Simulation summary

MACE-MPA-0 (machine-learned potential) predicts that Sr2HfSnO6 (space group I4/m) has an atomic volume of 13.8 A^3/atom. r2SCAN gives ThCoSb (space group Pnma) (no spin) a crystallographic density D_x of 10.03 g/cm^3 and an E_coh of 5.03 eV atom⁻¹. PBEsol predicts that RuCuTi2 (space group P4/mmm) (on the lattice of RuCuAl2) has a mean nearest-neighbor separation of 2.567 Å and a ⟨d_NN⟩ (Ti site, 14-fold coordination) of 2.742 Å. r2SCAN+rVV10 predicts that KAuSe (space group Cmcm) has a crystallographic density D_x of 6.11 g/cm^3, a formation energy ΔE_cp relative to the most competing phases of -23 meV/atom and an E_coh of 3.28 eV atom⁻¹.